Calculated properties

Compound	Space group	System	Method	Remark	Result
wolframite InNbO4	-	interstitial indium (In_i), under the most favorable growth conditions for the defect	r2SCAN with HSE06 band edges	further charges may be stable	formation energy at the VBM for charge state +3 -6.30 eV; formation energy at the VBM for charge state +2 -2.47 eV
defect chalcopyrite CdAl2Te4	I-4	cadmium-on-aluminum antisite defect (CdAl), Wyckoff 2c, x = 0, y = 0.5, z = 0.25, in the chemical potential limit that most favors the defect	r2SCAN+rVV10 with HSE06 band edges	further charges may be stable	formation energy at the VBM for charge state 0 0.89 eV; formation energy at the VBM for charge state -1 1.34 eV
monoclinic TiSn9O20	C2/m	fluorine substituting for oxygen (FO), most favourable growth environment for this defect, position 4i, (x, y, z) = (0.06, 0, 0.25)	r2SCAN with HSE06 band edges	further charges may be stable	formation energy at the VBM for charge state +1 -2.69 eV; formation energy at the VBM for charge state 0 0.09 eV
cubic Ga3AlSb4	P-43m	aluminum vacancy defect (VAl), under the most favorable growth conditions for the defect	r2SCAN+rVV10 with HSE06 band edges	further charges may be stable	formation energy at the VBM for charge state +1 2.72 eV; formation energy at the VBM for charge state -1 2.62 eV; formation energy at the VBM for charge state -2 2.92 eV; formation energy at the VBM for charge state -3 3.41 eV
orthorhombic NbOF3	Cmcm	fluorine-on-oxygen antisite defect (FO), under the most favorable growth conditions for the defect	r2SCAN+rVV10 with HSE06 band edges	further charges may be stable; Its formation energy is below zero at every Fermi level, so either the crystal takes up this defect in bulk, or a competing phase that would limit it isn't listed	formation energy at the VBM for charge state +1 -4.19 eV
β-Lu2Si2O7	-	chlorine substituting for oxygen (ClO), lattice site 8j, frac. coords. 0.24 0.15 0.22, grown under conditions where the defect forms most readily	r2SCAN with HSE06 band edges	-	formation energy at the VBM for charge state +1 -1.68 eV; formation energy at the VBM for charge state 0 3.55 eV; formation energy at the VBM for charge state -1 8.13 eV
monoclinic Bi10O12(SeO4)3	C2	interstitial oxygen (O_i), μi fixed by the host's decomposition phases	r2SCAN with HSE06 band edges	further charges may be stable	formation energy at the VBM for charge state +1 0.47 eV; formation energy at the VBM for charge state 0 1.42 eV; formation energy at the VBM for charge state -1 3.11 eV; formation energy at the VBM for charge state -2 4.37 eV
NaCuZrS3	Cmcm	Na vacancy, in the growth that favours it most	r2SCAN with HSE06 band edges	-	formation energy at the VBM for charge state 0 0.75 eV; formation energy at the VBM for charge state -1 0.76 eV
orthorhombic YB3O6	Ibam	silicon substituting for boron (SiB), lattice site 8j, frac. coords. 0.12 0.31 0, grown under conditions where the defect forms most readily	r2SCAN with HSE06 band edges	-	formation energy at the VBM for charge state +1 -2.60 eV; formation energy at the VBM for charge state 0 2.68 eV; formation energy at the VBM for charge state -1 6.33 eV
cubic MgZn7Se8	F-43m	magnesium vacancy defect (VMg), under the most favorable growth conditions for the defect	r2SCAN with HSE06 band edges	further charges may be stable	formation energy at the VBM for charge state +2 1.45 eV; formation energy at the VBM for charge state 0 2.21 eV; formation energy at the VBM for charge state -1 2.53 eV; formation energy at the VBM for charge state -2 3.62 eV
monoclinic BiCdS2Br	C2/m	tin substituting for bismuth (SnBi), under the most favorable growth conditions for the defect	r2SCAN with HSE06 band edges	further charges may be stable	formation energy at the VBM for charge state +1 -0.43 eV; formation energy at the VBM for charge state 0 0.77 eV; formation energy at the VBM for charge state -1 1.82 eV
monoclinic C11H10O3	P2_1	fluorine substituting for oxygen (FO), lattice site 2a (0.13 0.5 0.02), host decomposition products as atomic reservoirs	r2SCAN+rVV10 with HSE06 band edges	-	formation energy at the VBM for charge state +1 0.01 eV; formation energy at the VBM for charge state 0 0.51 eV; formation energy at the VBM for charge state -1 3.16 eV
triclinic La4Zr3O12	P1	chlorine substituting for oxygen (ClO), 1a site (0.66, 0.49, 0.18), most favorable growth conditions for the defect	r2SCAN with HSE06 band edges	-	formation energy at the VBM for charge state +1 -2.30 eV; formation energy at the VBM for charge state 0 1.97 eV; formation energy at the VBM for charge state -1 6.70 eV
Y3CuGeS7	P63	F on S's site, site 6c at 0.1 0.26 0.55, in the growth that favours it most	r2SCAN with HSE06 band edges	further charges may be stable	formation energy at the VBM for charge state +1 0.16 eV; formation energy at the VBM for charge state -1 4.66 eV
monoclinic MgGeN2	Cm	interstitial germanium (Ge_i), μi fixed by the host's decomposition phases	r2SCAN with HSE06 band edges	further charges may be stable	formation energy at the VBM for charge state 0 7.17 eV
TlLaGeSe4	Pbca	interstitial H, in the growth that favours it most	r2SCAN+rVV10 with HSE06 band edges	-	formation energy at the VBM for charge state +1 0.38 eV; formation energy at the VBM for charge state -1 2.93 eV
trigonal SrCa2Se3	P-3m1	lanthanum substituting for strontium (LaSr), under the most favorable growth conditions for the defect	r2SCAN+rVV10 with HSE06 band edges	-	formation energy at the VBM for charge state +1 -2.23 eV; formation energy at the VBM for charge state 0 0.69 eV
tetragonal SrCaSe2	P4/nmm	calcium vacancy defect (VCa), under the most favorable growth conditions for the defect	r2SCAN+rVV10 with HSE06 band edges	-	formation energy at the VBM for charge state -2 3.95 eV
tetragonal Ag2CdSiTe4	I-42m	silver vacancy defect (VAg), under the most favorable growth conditions for the defect	r2SCAN+rVV10 with HSE06 band edges	-	formation energy at the VBM for charge state 0 0.44 eV; formation energy at the VBM for charge state -1 0.48 eV
monoclinic HgCd2S3	Cc	lithium substituting for cadmium (LiCd), 4a site (0.5, 0.08, 0.5), most favorable growth conditions for the defect	r2SCAN+rVV10 with HSE06 band edges	further charges may be stable	formation energy at the VBM for charge state +1 0.92 eV; formation energy at the VBM for charge state -1 1.21 eV
Cu2Al2TeSe3	C2	Mg on Cu's site, in the growth that favours it most	r2SCAN with HSE06 band edges	-	formation energy at the VBM for charge state +1 -0.21 eV; formation energy at the VBM for charge state -1 3.67 eV
monoclinic Lu2Ti4O11	C2/c	magnesium substituting for lutetium (MgLu), under the most favorable growth conditions for the defect	r2SCAN with HSE06 band edges	further charges may be stable	formation energy at the VBM for charge state +1 1.36 eV; formation energy at the VBM for charge state -1 3.20 eV
tetragonal ZnBr2	I4_1/acd	bromine vacancy defect (VBr), Wyckoff position 32g (0.01, -0.0, 0.88), chemical potential limit giving the lowest defect formation energy	r2SCAN+rVV10 with HSE06 band edges	-	formation energy at the VBM for charge state +1 -1.18 eV; formation energy at the VBM for charge state 0 1.84 eV; formation energy at the VBM for charge state -1 4.30 eV
Ag2ZnSnTe4	I-4	N on Te's site, in the growth that favours it most	r2SCAN+rVV10 with HSE06 band edges	-	formation energy at the VBM for charge state 0 3.66 eV; formation energy at the VBM for charge state -1 3.70 eV
rhombohedral HgIn4P4S	R3m	indium vacancy defect (VIn), 3a site (0, 0, 0.6), most favorable growth conditions for the defect	r2SCAN+rVV10 with HSE06 band edges	-	formation energy at the VBM for charge state +1 2.16 eV; formation energy at the VBM for charge state -2 4.55 eV; formation energy at the VBM for charge state -3 5.49 eV
Ca2Sb	I4/mmm	Se on Sb's site, in the growth that favours it most	r2SCAN+rVV10 with HSE06 band edges	further charges may be stable	formation energy at the VBM for charge state +1 0.45 eV
BeS	R3m	interstitial Be, in the growth that favours it most	r2SCAN with HSE06 band edges	further charges may be stable	formation energy at the VBM for charge state +2 -1.79 eV; formation energy at the VBM for charge state +1 1.36 eV; formation energy at the VBM for charge state 0 4.81 eV
trigonal Tb2SiCl2	P-3m1	silicon vacancy defect (VSi), under the most favorable growth conditions for the defect	r2SCAN+rVV10 with HSE06 band edges	further charges may be stable	formation energy at the VBM for charge state +4 1.21 eV; formation energy at the VBM for charge state +3 0.47 eV; formation energy at the VBM for charge state +2 0.35 eV; formation energy at the VBM for charge state +1 0.51 eV; formation energy at the VBM for charge state 0 0.69 eV
monoclinic K6Si2O7	P2_1/c	aluminum substituting for silicon (AlSi), under the most favorable growth conditions for the defect	r2SCAN with HSE06 band edges	further charges may be stable	formation energy at the VBM for charge state +1 1.07 eV; formation energy at the VBM for charge state 0 0.44 eV; formation energy at the VBM for charge state -1 2.74 eV
Ba2LaBiO6	C2/m	Bi on La's site, in the growth that favours it most	r2SCAN with HSE06 band edges	further charges may be stable	formation energy at the VBM for charge state +2 -3.47 eV; formation energy at the VBM for charge state +1 -1.59 eV
triclinic Sc11Nb3O24	P1	zirconium substituting for scandium (ZrSc), 1a site (0.18, 0.36, 0.88), most favorable growth conditions for the defect	r2SCAN with HSE06 band edges	-	formation energy at the VBM for charge state +1 -3.77 eV; formation energy at the VBM for charge state 0 0.16 eV
monoclinic ZnBe2Se3	Cc	beryllium vacancy defect (VBe), 4a site (0.0, 0.25, 0.5), most favorable growth conditions for the defect	r2SCAN with HSE06 band edges	-	formation energy at the VBM for charge state +2 2.19 eV; formation energy at the VBM for charge state -1 2.52 eV; formation energy at the VBM for charge state -2 3.86 eV